DFT results

- ScVO4 (P2/c): hybrid DFT (HSE06) unit-cell volume 122.7 Å³, number of formula units Z 2
- La6Ag3Au (Amm2): DFT (r2SCAN) unit-cell volume 587.0 Å³, number of atoms in the cell 20, volume per atom 29.35 Å³
- HfNi6Ge6 (P6/mmm): r2SCAN+SOC unit-cell volume (13 atoms) 171.7 Å³
- Cs2K2Co2O5 (P21/c): PBE+U unit-cell volume (22 atoms) 466.4 Å³
- inverse spinel NiFe2O4 (Imma): revPBE+D3 (remark: D3 may have made this false) unit-cell volume (28 atoms) 286.7 Å³, volume per atom 10.24 Å³
- antiperovskite MgCNi3: DFT (PBE) unit-cell volume (5 atoms) 55.73 Å³
- B2 NiZn: DFT (r2SCAN) unit-cell volume (2 atoms) 23.14 Å³, volume per atom 11.57 Å³
- NbAuAl (P63/mmc): DFT (r2SCAN) unit-cell volume (Z = 2) 100.2 Å³